SrZrTiTaN4 in R3m, No. 160 was studied in r2SCAN, where its net magnetic moment equals 0.00 μB per atom.
Zr2Ru5GeSi2 in P4/mbm was studied in r2SCAN, where its bulk modulus equals 223 GPa.
Within r2SCAN+U+rVV10, TlMnPuCl6 in P-31c, No. 163 is found to have a sizes of spin moments (with spin-orbit coupling, Mn) of 4.49 μB, a sizes of spin moments (with spin-orbit coupling, Pu) of 4.54 μB and a net spin moment (with spin-orbit coupling) of 0.14 μB per formula unit.
Within r2SCAN+rVV10, Cs3Y2BiSe6 in C2/m, No. 12 is found to have an electron density of states mass of 1.2 m_e, an effective density of conduction states at 300 K of 3.3e+19 per cm³, a distance to the next conduction band of 0.40 eV, a hole mass of 1.4 m_e, a hole density of states mass of 5.2 m_e and an effective density of valence states at 300 K of 3e+20 per cm³.